DFT results

With DFT (r2SCAN), we obtain for Mg2In in Pmmn a ρλ along the worst axis of 17.4 ×10⁻¹⁶ Ω m².
Calculations on La6GeBi2 in Amm2, orthorhombic with SevenNet-0 (machine-learned potential) (remark: doubtful) yield an enthalpy of formation of -0.73 eV per atom.
With SevenNet-l3i5 (machine-learned potential), we obtain for rocksalt BaO in Fm-3m, cubic (-1.2% (001) biaxial strain) a mean atomic volume of 21.8 A^3/atom.
Calculations on BiMn2GaS6 (bismuth manganese gallium sulfide) in P21/m, monoclinic with DFT (r2SCAN) yield a largest spin magnetic moment in an atom-centered sphere of 3.93 μ_B.
Calculations on KBaBi in F-43m with DFT (r2SCAN) yield an electron band mass of 0.21 mₑ.
Calculations on Sr6AlIr2O12 in C2/m (at 600 K) with DFT (r2SCAN) yield a lattice thermal conductivity κL of 1.9 W/m·K, a monoisotopic lattice thermal conductivity of 1.9 W/m·K, a κph with boundary scattering for 100 nm grains of 1.6 W/m·K, a phonon thermal diffusivity Dph of 0.65 mm²/s, a CV of 2.92 MJ/(m³ K) and a heat-capacity-weighted anharmonic phonon linewidth as a percentage of frequency of 6.6.
With DFT (r2SCAN), we obtain for the Zr-Ti-Fe compound ZrTiFe2 in Fm-3m, cubic a Zr 4d orbital occupancy per atom of 3.3, an occupied Zr 4d band centre relative to EF of -2.21 eV, a Ti 3d orbital occupancy per atom of 2.9, an occupied Ti 3d band centre relative to EF of -1.69 eV, a Fe 3d orbital occupancy per atom of 6.8 and an occupied Fe 3d band centre relative to EF of -1.98 eV.
Calculations on Sn4In17Mg4Y5N30 in P3, trigonal with DFT (r2SCAN) yield an enthalpy of formation of -0.47 eV per atom.
Calculations on HfZr2TiN4 in C2 with r²SCAN+SOC yield a D(E) averaged from about 0.4 eV below to about 0.4 eV above EF of 0.353 states/eV per atom.
With DFT (r2SCAN), we obtain for BaIr2GaAs in I4mm a density of electronic states at εF of 0.21 per eV per atom.
Calculations on the NbB2(10-11) [P6/mmm]/BaSiO3(001) [P212121] interface with r²SCAN+rVV10 (remark: this method failed a lab check: work of separation) yield a work of separation of 0.822 J/m².
With r²SCAN+U, we obtain for Ni2Ti3V(PO4)6 in P1 a P 3p orbital occupancy per atom of 1.0, a VBM-referenced center of mass of the occupied P 3p partial DOS of -7.84 eV, an O 2p orbital occupancy per atom of 5.0 and a VBM-referenced center of mass of the occupied O 2p partial DOS of -5.60 eV.